DFT results

Crystal, Symmetry, Method, High-frequency dielectric constant, n, Linear birefringence, sub-gap reflectivity R, Electronic polarizability α_e [Å³ per formula unit]
Ba5B4O10F2, "C2/c, monoclinic", HSE06, 2.83, 1.68, 0.023, 0.065, 28.6
Cu3K3P2, "R-3m, rhombohedral", HSE06, 5.87, 2.42, 0.315, 0.173, 27.4